According to r2SCAN+U+rVV10, Tl3Fe2I8 (P1) has a largest sphere-integrated spin magnetic moment of 3.80 μ_B.
According to vdW-DF-cx, ordered PtS0.25Se1.75 (P3m1, No. 156) has a D(E) averaged from about 0.4 eV below to about 0.4 eV above EF of 0.215 states/eV per atom.
At the PBE0 level, N at the O position in InGaZnO4 (indium gallium zinc oxide) (P2/m, No. 10) (ordered alloy) shows a (−1/0) level relative to the valence band maximum of 2.51 eV.
According to DFT (r2SCAN), Zr2Ni2InSb (I-42d, No. 122) has an E_form of -0.7 eV/atom.
According to DFT (r2SCAN), Cs2Pb2Ti2O7 (P-3m1, No. 164) has a ⟨q_Bader⟩(Cs) of 0.87 e, a ⟨q_Bader⟩(Pb) of 1.25 e, a ⟨q_Bader⟩(Ti) of 2.22 e and a ⟨q_Bader⟩(O) of -1.24 e.
According to r2SCAN+rVV10, Sr5CaS6 (C2/m, No. 12) has a stiffness coefficient c46 of 12.2 GPa.
At the r2SCAN with HSE06 band edges level, Mo on V's site in tetragonal LaVO4 (I41/amd) (remark: further charges may be stable) shows an emission FWHM at room temperature for hole capture in charge state 0 of 0.76 eV.
At the r2SCAN+U level, CoTa2O6 (cobalt(II) tantalate) (P4_2/mnm, No. 136) (at a temperature of 300 K) shows a frequency below which phonons contribute 50% of κL in 100 nm grains of 92 cm-1 and a frequency below which phonons contribute 90% of κL in 100 nm grains of 284 cm-1.
At the hybrid DFT (HSE06) level, FeAl (iron monoaluminide) (Imma, No. 74) (pressurized to 6 GPa) (remark: doubtful: the cells may differ in a second way, such as a distortion that only some of them made, so their differences needn't come from the stated change) shows a wavenumber of the lowest-lying optical phonon at the Brillouin zone centre (negative if imaginary) of 129.3 cm-1.
At the r2SCAN+DMFT at 600 K with a fixed double counting level, pyrite-type nickel disulphide (Pa-3, No. 205) (double counting: fixed, bands: r2scan, kelvin: 600) shows a magnetic-ion contribution to the states at the poorer edge of the DMFT gap (0 if there is no gap or a wide band sets it) of 0.00 %.
According to DFT (r2SCAN), Ba3NdRu2O9 (P6_3/m, No. 176) has an rms displacement of Ba along c at 298 K of 0.116 angstrom, a u_rms of Ba perpendicular to c at 298 K of 0.092 angstrom, an rms displacement of Nd along c at 298 K of 0.063 angstrom, a u_rms of Nd perpendicular to c at 298 K of 0.068 angstrom, an rms displacement of Ru along c at 298 K of 0.067 angstrom and a u_rms of Ru perpendicular to c at 298 K of 0.061 angstrom.
According to r2SCAN+rVV10, Sr3Y2UP6 (C2/m, No. 12) (at a temperature of 600 K) has an intragrain lattice thermal conductivity along a for a grain size of 100 nm of 3.0 W m⁻¹ K⁻¹, a lattice thermal conductivity along the b axis within a single 100 nm grain of 2.8 W m⁻¹ K⁻¹ and a c-axis lattice thermal conductivity of a single 100 nm grain of 2.7 W m⁻¹ K⁻¹.
According to r2SCAN+U, AgNiGaF6 (P-31c) (at 300 K) has a cubic anharmonic force as a percentage of the harmonic force at classical thermal displacements of 20, a percentage share of four-phonon interactions in the scattering of heat-conducting phonons of 16 and a percentage contribution of tunneling to thermal conductivity of 16.
According to DFT (r2SCAN), HfNi4Pd (F-43m, No. 216) has an average Bader volume of Hf of 12.4 Å3, an average Bader volume of Ni of 11.6 Å3 and an average Bader volume of Pd of 16.6 Å3.
At the r2SCAN+U level, Ba4Fe2WMoO12 (C2) shows a magnitude of e²qQ/h at the Mo site of 1.30 MHz and a highest ν_NQR(Mo) of 0.389 MHz.
According to r2SCAN+rVV10, LiAg2YBr6 (R-3, No. 148) has an electron DOS effective mass of 0.42 m0, a NC (300 K) of 6.8e+18 cm^-3, an energy of the next conduction band above the lowest one of 0.54 eV, an effective hole mass of 4.4 m0, a density of states effective mass of holes of 14 m0 and a NV (300 K) of 1.3e+21 cm^-3.